First-principles data

When Ag3Cd (space group P4/mmm) is calculated with DFT-r2SCAN, the unit cell volume is 72.08 Å³ and the number of formula units Z is 1.

We ran DFT-r2SCAN on IrSi64 (space group R-3m) and found that its volume of the conventional unit cell (hexagonal axes) is 3908 Å³ and its number of atoms in the cell is 195.